Calculated properties

At the G0W0 with the Wannier-Mott model (from r2SCAN) level, Rb2AgInBr6 (I4/m) shows an energy of the lowest direct exciton by G0W0 and the Bethe-Salpeter equation of 2.08 eV.

According to G0W0 with the Wannier-Mott model (from r2SCAN), InSnBr3 (Cmcm) has an energy of the lowest direct exciton by G0W0 and the Bethe-Salpeter equation of 2.95 eV.

At the G0W0 with the Bethe-Salpeter equation (from r2SCAN) level, As8O11 (#1) shows an energy of the lowest direct exciton by G0W0 and the Bethe-Salpeter equation of 3.49 eV and a calculated binding energy of the exciton that the optical gap counts of 1.23 eV.